DFT results

Task: estimate the WC result for Cu2ZnGeS2Se2 [No. 31].
Answer: unit-cell volume 325.4 Å³ and number of atoms in the cell 16

Task: estimate the SevenNet-l3i5 (machine-learned potential) result for Y3InN4 [C2/m].
Answer: unit cell volume 231.0 Å³, number of atoms in the cell 16 and volume per atom 14.44 Å³

Q: What does r2SCAN+SOC give for InNbO4 [P2/c]?
A: The volume of the unit cell is 145.1 Å³ and the number of formula units Z is 2.

Q: What does SevenNet-l3i5 (machine-learned potential) give for Sc2S [No. 186]?
A: The unit cell volume is 125.5 Å³ and the number of formula units Z is 2.

Task: estimate the MACE-MPA-0 (machine-learned potential) result for NiBi2 [Pa-3].
Answer: unit-cell volume 286.5 Å³, number of atoms in the cell 12 and volume per atom 23.87 Å³

Q: What does HSE06 give for 3C-SiC [F-43m]?
A: The volume of the conventional unit cell (8 atoms) is 82.24 Å³ and the volume per atom is 10.28 Å³.

Task: estimate the PET-MAD-S 1.6 (machine-learned potential) result for KAg3Se2 [No. 164].
Answer: volume of the conventional unit cell (Z = 1) 178.0 Å³ and volume per atom 29.66 Å³

Task: estimate the r2SCAN result for Rb2LiYF6 [No. 225].
Answer: cell volume 620.1 Å³ and number of atoms in the cell 40

Task: estimate the r2SCAN result for ZrCo5 [No. 216].
Answer: unit cell volume 303.6 Å³ and number of formula units Z 4

Q: What does AM05 give for TiMo5Al2 [No. 115]?
A: The unit cell volume (Z = 1) is 119.5 Å³.

Q: What does r2SCAN give for LiSbTeO6 [No. 163]?
A: The conventional cell volume (Z = 2) is 219.8 Å³.

Q: What does PBEsol give for CdZnS2 [No. 156]?
A: The cell volume V is 175.5 Å³, the number of formula units Z is 2 and the volume per atom is 21.94 Å³.

Task: estimate the PBEsol result for Bi2O3 [Pn-3m].
Answer: unit cell volume 172.5 Å³ and number of formula units Z 2

Task: estimate the PBEsol result for CaLaS2 [No. 123].
Answer: unit cell volume (Z = 1) 94.26 Å³

Q: What does r2SCAN give for NpSe3 [No. 11]?
A: The unit-cell volume is 226.6 Å³ and the number of formula units Z is 2.

Task: estimate the HSE06 result for TiNbSb [No. 107].
Answer: unit cell volume (Z = 2) 109.7 Å³

Q: What does HSE06 give for Mg6SiN2Se [No. 123]?
A: The volume of the conventional unit cell (Z = 1) is 150.5 Å³.

Q: What does PET-MAD-S 1.6 (machine-learned potential) give for V7Mo2 [C2/m]?
A: The volume of the conventional unit cell (Z = 2) is 251.5 Å³.

Q: What does r2SCAN+rVV10 give for pilsenite (Bi4Te3) [No. 166]?
A: The unit cell volume (hexagonal axes) is 727.4 Å³, the number of formula units Z is 3 and the volume per atom is 34.64 Å³.

Task: estimate the r2SCAN result for CaPt5 [No. 191].
Answer: volume of the unit cell 109.1 Å³ and number of formula units Z 1

Task: estimate the PBEsol result for hemusite (Cu6SnMoS8).
Answer: volume of the unit cell (Z = 4) 1228 Å³

Task: estimate the r2SCAN result for K3ScBr6 [No. 12].
Answer: unit cell volume 706.8 Å³ and number of atoms in the cell 20

Q: What does PBE+D3 give for ZnIn2S4 [No. 82]?
A: The unit-cell volume is 332.9 Å³, the number of atoms in the cell is 14 and the volume per atom is 23.78 Å³.

Task: estimate the PBEsol result for Ru2Cu3 [No. 139].
Answer: cell volume V (Z = 2) 123.1 Å³

Q: What does PBE give for wurtzite AlN [P63mc]?
A: The volume of the conventional unit cell (4 atoms) is 42.49 Å³.

Q: What does r2SCAN+U give for NaW2O6 [P4/mmm]?
A: The cell volume (9 atoms) is 113.1 Å³ and the volume per atom is 12.57 Å³.

Q: What does r2SCAN give for NaSr2OsO6 [P21/c]?
A: The cell volume V (20 atoms) is 268.0 Å³.

Task: estimate the BLYP result for MoRu2Al [No. 225].
Answer: unit cell volume (16 atoms) 237.7 Å³

Q: What does r2SCAN+rVV10 give for TlMgCl3 [No. 62]?
A: The cell volume V is 484.8 Å³, the number of atoms in the cell is 20 and the volume per atom is 24.24 Å³.

Task: estimate the PBEsol result for vacancy-ordered double perovskite Rb2TiCl6 [No. 225].
Answer: volume of the conventional unit cell (36 atoms) 967.3 Å³

Q: What does PET-MAD-S 1.6 (machine-learned potential) give for Ge3C [No. 186]?
A: The conventional cell volume (8 atoms) is 136.3 Å³.

Task: estimate the rVV10 result for NiSe [R-3m].
Answer: volume of the unit cell (hexagonal axes) 223.7 Å³ and number of atoms in the cell 12